crystal; space group; case; theory; remark; surface energy [J/m²]
zinc-blende CdS; F-43m; (110) surface, 18.7 Å film; PET-MAD-S 1.6 (machine-learned potential); -; 0.46
RbAuTe; P63/mmc; (11-21) surface; DFT-PBE; -; 0.21
ordered GaP0.8As0.2(11-20); R3m; 5.9 Å thick; MACE-MPA-0 (machine-learned potential); -; 0.70
SnCs2O2(-111); P-1; -; r2SCAN+rVV10; -; 0.31
Rh7Sr3Li2(01-18); R-3m; -; DFT-r2SCAN; -; 1.17
MgGeO3(001); C2/m; 5.9 Å thick; rigid-ion Morse (force field); -; 1.18
CsCl-type RuZr(110); -; -; DFT-PBE; -; 2.08
CsTlF2; P21/m; (10-1) surface; r2SCAN+rVV10; -; 0.17
TaNa3Cl2F6(001); P21; -; r2SCAN+rVV10; -; 0.11
orthorhombic ZnSiN2; Pna21; (100) surface, 10.5 Å film; PBE+D3(BJ); doubtful: it includes the strain energy of another functional's geometry; 2.34
L12 Ir3Pa(100); -; -; DFT-r2SCAN; -; 2.73
cotunnite-type CaH2; Pnma; (010) surface, 8.8 Å film; DFT-r2SCAN; -; 0.73
ThGeSe(001); I4/mmm; -; r2SCAN+rVV10; -; 0.60
ordered AlP0.8As0.2(100); I-4; 17.6 Å thick; revPBE; doubtful: it includes the strain energy of another functional's geometry; 1.37
Sn3Cu3Hf3Sb(10-11); R3c; -; DFT-r2SCAN; -; 1.12
antiperovskite SnCa3O(100); Pm-3m; -; r2SCAN+rVV10; may be polar; 1.20
AgBaAs(11-20); P63/mmc; 11.4 Å thick; DFT-r2SCAN; -; 0.80
Sn3NiSr(112); I4mm; spin polarisation off; DFT-PBE; -; 0.58
Ti3La4O12(10-17); R-3; -; DFT-r2SCAN; -; 1.10
Th3S2; I4/mmm; (001) surface; DFT-PBE; -; 0.61
Mg4Cu3Sb4; P-43m; (100) surface, another cut; DFT-r2SCAN; -; 0.78
InBeF3(010); Pbcm; -; r2SCAN+rVV10; -; 0.23
NiCaN(001); P42/mmc; different surface termination, without spin polarization; DFT-r2SCAN; -; 1.79
RhO2; P42/mnm; (001) surface, 4.6 Å film; DFT-PBE; -; 2.17